Computed values

Sc3Ge in Pm-3m | r²SCAN, from the Fermi surface | mean plasma frequency 3.33 eV
hexagonal Sc2Ti3Sn3 in P63/mcm | r²SCAN, from the Fermi surface | mean plasma frequency 1.31 eV
Tb2Sc3S7 in C2/m | r²SCAN, from the Fermi surface | mean plasma frequency 2.09 eV
rhombohedral MgCu4P2 in R-3m | r²SCAN, from the Fermi surface | mean plasma frequency 3.12 eV
CaNbO3 in Pnma | r²SCAN, from the Fermi surface | mean plasma frequency 4.05 eV
HfTa2N in P4/nmm | r²SCAN, from the Fermi surface | mean plasma frequency 4.77 eV
tetragonal Y4SiS3 in I4/mmm | r²SCAN, from the Fermi surface | mean plasma frequency 4.47 eV